Zr<sub>2</sub>Co<sub>21</sub>B<sub>6</sub> (space group Fm-3m) was studied in DFT (r2SCAN), where its volume of the unit cell (Z = 4) equals 1172 Å³ and its volume per atom equals 10.10 Å³.

Ti<sub>3</sub>Cu<sub>2</sub>Al (space group P4/mmm) was studied in DFT (r2SCAN), where its volume of the unit cell equals 89.22 Å³ and its number of atoms in the cell equals 6.